Ca2ScTaO6 (P21/c), electrons by r2SCAN+SOC => absolute Seebeck coefficient S(T = 900 K) at doping level N = 1e+18 cm⁻³ -745 uV/K, absolute Seebeck coefficient S(T = 900 K) at doping level N = 1e+19 cm⁻³ -547 uV/K, absolute Seebeck coefficient S(T = 900 K) at doping level N = 1e+20 cm⁻³ -354 uV/K, absolute Seebeck coefficient S(T = 900 K) at doping level N = 1e+21 cm⁻³ -181 uV/K
cubic magnesium orthosilicate (Mg2SiO4) (Fd-3m, cubic), p-type transport by HSE06+SOC => absolute Seebeck coefficient S(T = 900 K) at doping level N = 1e+18 cm⁻³ 930 uV/K, absolute Seebeck coefficient S(T = 900 K) at doping level N = 1e+19 cm⁻³ 732 uV/K, absolute Seebeck coefficient S(T = 900 K) at doping level N = 1e+20 cm⁻³ 533 uV/K, absolute Seebeck coefficient S(T = 900 K) at doping level N = 1e+21 cm⁻³ 335 uV/K
orthorhombic Na2BO2(OH) (Pnma, orthorhombic), p-type transport by HSE06+SOC => absolute Seebeck coefficient S(T = 900 K) at doping level N = 1e+18 cm⁻³ 822 uV/K, absolute Seebeck coefficient S(T = 900 K) at doping level N = 1e+19 cm⁻³ 624 uV/K, absolute Seebeck coefficient S(T = 900 K) at doping level N = 1e+20 cm⁻³ 425 uV/K, absolute Seebeck coefficient S(T = 900 K) at doping level N = 1e+21 cm⁻³ 226 uV/K
Sc2Se3 (R-3), electrons by r2SCAN+SOC (remark: The undoped crystal's own electrons and holes change the coefficient by 10 μV/K or more up to 10¹⁸ per cm³ at 900 K, and the second set's often at heavier doping and lower temperature too. Those values hang on the gap, and on giving electrons and holes the same relaxation time. r2SCAN usually makes a gap too narrow. HSE06 gives these bands a gap of 1.68 eV) => absolute Seebeck coefficient S(T = 900 K) at doping level N = 1e+18 cm⁻³ -640 uV/K, absolute Seebeck coefficient S(T = 900 K) at doping level N = 1e+19 cm⁻³ -558 uV/K, absolute Seebeck coefficient S(T = 900 K) at doping level N = 1e+20 cm⁻³ -361 uV/K, absolute Seebeck coefficient S(T = 900 K) at doping level N = 1e+21 cm⁻³ -160 uV/K